r2SCAN run on Rb₂ZnZrSeS₃ (Cm) finished: unit cell volume (16 atoms) = 411.8 Å³
MACE-MPA-0 (machine-learned potential) run on Pd5Ni (P4/mmm) finished: unit cell volume (6 atoms) = 88.52 Å³
r2SCAN run on anti-CdCl2-type Cs2O (R-3m) finished: unit cell volume (hexagonal axes, 9 atoms) = 307.9 Å³, volume per atom = 34.21 Å³
PBE+D3(BJ) run on B₆N₅As (Cm) finished: unit cell volume = 276.2 Å³, number of atoms in the cell = 24
PBEsol run on hexagonal close-packed Re finished: unit cell volume = 29.11 Å³, number of atoms in the cell = 2
PBEsol run on La₂ScTe (Cmme) finished: unit cell volume (32 atoms) = 1019 Å³, volume per atom = 31.85 Å³
HSE06 run on åkermanite-type Ba₂CoGe₂O₇ finished: unit cell volume = 393.1 Å³, number of formula units Z = 2
PBE+U run on sellaite (MgF₂) finished: unit cell volume (Z = 2) = 67.69 Å³